Calculated properties

When Zr2Ta3Fe [P6_3/mmc, hexagonal] is calculated with DFT-r2SCAN, the magnitude of the Ta quadrupole coupling constant is 821 MHz, the maximum tantalum nuclear quadrupole resonance (NQR) frequency is 157 MHz, the EFG tensor eigenvalue Vzz for Fe is -2.38 ×10²¹ V/m² and the electric field gradient asymmetry η at the iron nucleus is 0.00.